First-principles data

## GeSnS3Se [P3m1]
r²SCAN+rVV10 results
unit cell volume: 133.1 Å³
number of atoms in the cell: 6

## InAl2N3 (indium aluminum nitride) [Cc]
PET-OMat-S (machine-learned potential) results
unit cell volume (Z = 4): 292.9 Å³

## FeCo2In3Ga [C2/m]
HISS results
remark: doubtful
unit cell volume: 256.4 Å³
number of formula units Z: 2
volume per atom: 18.32 Å³

## Co4GeSi3 [R3]
PET-OMAD-S (machine-learned potential) results
unit cell volume (hexagonal axes): 260.9 Å³
number of formula units Z: 3

## SnSi2 (tin silicide) [C2/m]
GFN1-xTB (tight binding) results
unit cell volume: 298.3 Å³
number of formula units Z: 4

## barium nickel tungstate [P-3m1]
r²SCAN+U results
unit cell volume: 145.7 Å³
number of atoms in the cell: 10

## TiZrTaSe6 [P3m1]
rVV10 results
unit cell volume (Z = 1): 213.3 Å³

## Ta2Fe3Co intermetallic [P63/mmc]
r2SCAN results
unit cell volume: 160.1 Å³
number of atoms in the cell: 12

## Ca7AlRu16O48 [Cm]
r2SCAN results
unit cell volume (144 atoms): 1768 Å³
volume per atom: 12.28 Å³

## Sr4Pd4Au4As4BiSb3 [I4mm]
SevenNet-0 (machine-learned potential) results
unit cell volume (Z = 2): 960.1 Å³

## ReRuB4 (rhenium ruthenium boride) [Pmma]
r2SCAN results
unit cell volume (Z = 2): 107.4 Å³
volume per atom: 8.950 Å³

## rock-salt CaO [Fm-3m]
TPSS results
unit cell volume (8 atoms): 112.0 Å³